compound  symmetry  functional  remark  result
HfPd6In  P4/mmm  PET-OMat-S (machine-learned potential)  -  volume of the unit cell (8 atoms) 130.4 Å³
Rb4ZrO4  P-1  r²SCAN  -  volume of the unit cell (Z = 2) 414.2 Å³
SrMg2Zn2Ga2  R-3m  PET-OMat-S (machine-learned potential)  -  volume of the unit cell (hexagonal axes, Z = 3) 455.3 Å³
LiMo2O4  Imma  r2SCAN+U  -  volume of the unit cell (Z = 4) 332.1 Å³; volume per atom 11.86 Å³
Pt5Ni4Co  P4/mmm  PET-OMat-S (machine-learned potential)  -  volume of the unit cell (Z = 1) 133.5 Å³
NaCl-type strontium monotelluride  -  r2SCANh  -  volume of the unit cell 301.6 Å³; number of atoms in the cell 8
Ti2AlC MAX phase  P63/mmc  SevenNet-0 (machine-learned potential)  -  volume of the unit cell (Z = 2) 111.7 Å³; volume per atom 13.96 Å³
NaPS3  Cc  r²SCAN  -  volume of the unit cell 490.6 Å³; number of atoms in the cell 20; volume per atom 24.53 Å³
La2Ru12P7  P-6  r²SCAN  -  volume of the unit cell (21 atoms) 306.8 Å³; volume per atom 14.61 Å³
ordered KHgSbTe2.5Se0.5  Pmn2_1  r2SCANh  -  volume of the unit cell (24 atoms) 899.0 Å³
Mg3ZrCu4  R-3m  EAM (force field)  -  volume of the unit cell (hexagonal axes) 410.4 Å³; number of formula units Z 3
CuGeF6  P-1  SevenNet-0 (machine-learned potential)  -  volume of the unit cell 101.7 Å³; number of atoms in the cell 8
TiNbC  R3m  r²SCAN  -  volume of the unit cell (hexagonal axes, 36 atoms) 491.5 Å³
CuSeS  P2_13  r2SCAN+rVV10  -  volume of the unit cell 208.6 Å³; number of formula units Z 4
NiAl2  P-3m1  r²SCAN  -  volume of the unit cell 40.35 Å³; number of formula units Z 1
RuPt5  Cmmm  PBEsol  -  volume of the unit cell (Z = 2) 176.9 Å³; volume per atom 14.74 Å³
Sr5FeCr4O14  P-3m1  PBE+U  -  volume of the unit cell 327.6 Å³; number of formula units Z 1
yttrium monoantimonide  Immm  PBE  -  volume of the unit cell 119.4 Å³; number of formula units Z 2
Cd4Zn2S3Se3  P3m1  r²SCAN  -  volume of the unit cell 300.5 Å³; number of atoms in the cell 12
AuSiAs  F-43m  MACE-MPA-0 (machine-learned potential)  -  volume of the unit cell (Z = 4) 241.9 Å³
In2S3  I41/amd  HSE06  -  volume of the unit cell (Z = 16) 1921 Å³
PtSe4  P21/c  r2SCAN+D3(BJ)  -  volume of the unit cell 226.8 Å³; number of formula units Z 2; volume per atom 22.68 Å³
Pb2OSe  I-42d  PET-OMat-S (machine-learned potential)  doubtful: it relaxed to a cell whose proportions differ from the given one's by over 8%  volume of the unit cell 469.8 Å³; number of formula units Z 4
LaSc2O4  Cmcm  r²SCAN  -  volume of the unit cell (28 atoms) 355.9 Å³